crystal; space group; functional; remark; result
NaCdFeF6; P321, No. 150; r2SCAN meta-GGA; another spin order may be lower; magnetic moment 5.00 μB per formula unit
GdCo3B2; P6/mmm; r2SCAN meta-GGA; -; total spin moment per formula unit 0.00 μB
PaF5; R32, No. 155; r2SCAN meta-GGA; -; total magnetic moment per formula unit 0.00 μB
OsIr2ZnGa2Ge2; P-4n2, No. 118; r2SCAN meta-GGA; -; magnetic moment per formula unit 0.00 μB
Ga2Al3O8; C2/m; r2SCAN meta-GGA; -; net moment 1.00 μB/formula unit
Sc5Rh6Si6; Im-3m, No. 229; r2SCAN meta-GGA; -; magnetic moment per formula unit 0.00 μB
Mn3Fe2Si3; P63/mcm; DFT (PBE); -; total spin moment per formula unit 0.00 μB
Ce3Ag4Sn4; Immm, No. 71; r2SCAN meta-GGA; -; total spin moment 0.00 μB per formula unit
TiGeSb; P4/nmm, No. 129; r2SCAN meta-GGA; -; total spin moment per formula unit 0.00 μB
CoAgCu2; Pmm2, No. 25; DFT-LDA; another spin order may be lower; net moment per formula unit 1.46 μB
K2(NO3)(N3); Pmn21; r2SCAN+rVV10; -; total spin moment 0.00 μB per formula unit
LiLa4MnO8; Cmmm; r2SCAN meta-GGA; -; total magnetic moment 0.00 μB per formula unit
CaAg2Zn3; Cmmm, No. 65; r2SCAN meta-GGA; -; magnetic moment 0.00 μB/formula unit
InI3; C2/m, No. 12; optB86b-vdW; -; magnetic moment 0.00 μB/formula unit
Fe2Se2Cl15; P-1, No. 2; r2SCAN+rVV10; -; net moment 1.00 μB/formula unit
VSnPtS6; Cm, No. 8; rev-vdW-DF2; another spin order may be lower; total magnetic moment per formula unit 1.04 μB
RuFeCTe; Pmn21; revPBE; -; magnetic moment 0.00 μB/formula unit
B2 CoHf; Pm-3m, No. 221; r2SCAN-L; -; magnetic moment 0.95 μB/formula unit
Tb5BS4; I4/m, No. 87; r2SCAN+rVV10; 4f moments left out; net magnetic moment 0.00 μB per formula unit
Li2TiCrS4; P2/m; DFT (PBEsol); doubtful: a reported test of magnetic order or of stability may not show what is said of it; total spin moment 2.10 μB/formula unit
Cu3Zn3Te2O12; I213, No. 199; r2SCAN meta-GGA; -; magnetic moment 0.00 μB per formula unit
CuCrHfSe4; Imma, No. 74; r2SCAN meta-GGA; -; total magnetic moment per formula unit 0.00 μB
Cs2FeH5; C2/m, No. 12; r2SCAN meta-GGA; -; total spin moment 0.00 μB per formula unit
Sr2NiWO6; C2/m; r2SCAN+U; -; total magnetic moment per formula unit 0.00 μB